Computed values

With r2SCAN+rVV10, we obtain for PtS2 (R-3m) an isochoric heat capacity C_V at T = 50 K of 11.7 J/(mol K), an isochoric heat capacity C_V at T = 100 K of 30.3 J/(mol K), an isochoric heat capacity C_V at T = 200 K of 56.1 J/(mol K), an isochoric heat capacity C_V at T = 298 K of 65.1 J/(mol K), an isochoric heat capacity C_V at T = 600 K of 72.3 J/(mol K) and an isochoric heat capacity C_V at T = 1000 K of 73.8 J/(mol K). Experimentally, PtS2 (P-3m1) has a heat capacity of 66.9 J/(mol K) (298 K). With r²SCAN, we obtain for Rh3PdAl4 (P4/mmm, no. 123) an E_hull of 24 meV per atom, a cohesive energy E_c of 5.43 eV/atom, a DOS at the Fermi level of 0.31 per eV per atom, a γ_band of 5.84 mJ/(mol K²) and a D_calc of 8.05 g/cm³. Calculations on Sc3FeCo8 (R3m, no. 160) with r²SCAN yield an E_hull of 40 meV per atom, a cohesive energy E_c of 4.75 eV/atom, a DOS at the Fermi level of 0.99 per eV per atom, a γ_band of 28.0 mJ/(mol K²) and a D_calc of 6.97 g/cm³. With PBEsol+DMFT, we obtain for the Ca2RhAl(11-20) surface (R3m, no. 160) (thickness t = 4.2 Å) a γ of 3.724 mJ/(mol K²). Calculations on LaFe4Al8 (I4/mmm) with r²SCAN yield an E_hull of 0.0 meV per atom, a cohesive energy E_c of 4.28 eV/atom, a DOS at the Fermi level of 0.49 per eV per atom, a γ_band of 14.9 mJ/(mol K²) and a D_calc of 4.83 g/cm³. With PBEsol+DMFT, we obtain for the Co6Pd(100) surface (I4/mmm, no. 139) (thickness t = 3.8 Å) a γ of 268.31 mJ/(mol K²). With r2SCAN+rVV10, we obtain for PbCr4Se8 (R-3m, no. 166) an E_hull of 54 meV per atom, a cohesive energy E_c of 3.75 eV/atom, a DOS at the Fermi level of 0.35 per eV per atom, a γ_band of 10.7 mJ/(mol K²), a D_calc of 5.54 g/cm³ and a ΔH_f (incl. SOC) of -0.674 eV/atom. Calculations on Sr3Ga2P4 (C2/c) with r²SCAN yield a phonon entropy S_ph(50 K) of 31.5 J/(mol K), a phonon entropy S_ph(100 K) of 99.9 J/(mol K), a phonon entropy S_ph(200 K) of 214.2 J/(mol K), a phonon entropy S_ph(298 K) of 294.3 J/(mol K), a phonon entropy S_ph(600 K) of 444.6 J/(mol K) and a phonon entropy S_ph(1000 K) of 558.0 J/(mol K).